At the r2SCAN+U+rVV10 level, K2VCl4F2 in C2/m shows an electron occupation of the 2p subshell per fluorine atom of 5.5 and an occupied F 2p band centre relative to the VBM of -4.18 eV.
According to DFT (r2SCAN), ordered Hg0.5Zn0.5S in Pmc21 (remark: without LO-TO splitting) has a highest optical phonon frequency at Γ of 323 cm⁻¹.
At the DFT (r2SCAN) level, Rb4(O2)3 in Fdd2 shows a smallest oxygen–oxygen separation d_min of 1.38 angstrom and a Rb–O nearest-neighbor distance of 2.75 angstrom.
At the SevenNet-l3i5 (machine-learned potential) level, the barium cadmium hydride Ba2CdH6 in I4/mmm shows a V/N of 15.2 A^3/atom.